First-principles data

Crystal, Space group, Theory, Calculated band gap [eV], experiment
ordered Cd₀.₈Zn₀.₂Te, R3m, GW (G0W0@r2SCAN), 1.78, "Cd0.8Zn0.2Te (alloy, F-43m): optical gap = 1.57 eV (300 K, transmission cut-on energy, optical transmission)"
Zn₂PAt, I4̄2d, hybrid DFT (HSE06), 2.18, -